Simulation summary

LiNiIrO4 (Imma) | r2SCAN+U shifted to the HSE06 gap | refractive index along the a axis at 589 nm: 2.02 | refractive index at 589 nm for light polarized along b: 2.57 | index of refraction along c at a wavelength of 589 nm: 1.88
Ba2Mg2As2O (P63/mmc) | r2SCAN+rVV10 shifted to the HSE06 gap | real part of the refractive index at 589 nm with the electric field perpendicular to c: 3.21 | index of refraction along c at a wavelength of 589 nm: 2.74